GaNi₉Co₂ in P4/mmm, no. 123 by r²SCAN → saturation magnetisation μ_0M_s 0.87 T, Fermi-level spin polarization -63 %
Ni₄BiO₈ in R-3, no. 148 by r2SCAN+U → net magnetization 0.00 Bohr magnetons per atom